Cs4La3USe8 (R-3m) / r2SCAN+rVV10 / CBM effective mass: 0.60 m₀